Task: estimate the r2SCAN-L result for cobalt monoboride (CoB) (Pnma).
Answer: E_f -0.32 eV/atom

Task: estimate the HSE06 hybrid DFT result for ZnSc₂Hf (P4/mmm).
Answer: E_f -0.18 eV/atom

Task: estimate the DFT (PBE) result for gurimite (barium orthovanadate).
Answer: E_f -2.90 eV/atom

Task: estimate the r2SCAN meta-GGA result for AgGa₃ (Pmm2).
Answer: E_f 0.07 eV/atom

Q: What does r2SCAN+rVV10 give for Ru₃IrNiAl₅ (P4mm)?
A: The E_f is -0.80 eV/atom.

Task: estimate the r2SCAN+rVV10 result for Sn₃Sb₄ (P4̄3m).
Answer: E_f 0.04 eV/atom

Q: What does SevenNet-0 (machine-learned potential) give for PuGe₃ (P4/mmm)?
A: The E_f is -0.29 eV/atom.

Q: What does revTPSS give for FeIr₅ (Cmmm)?
A: The E_f is -0.03 eV/atom.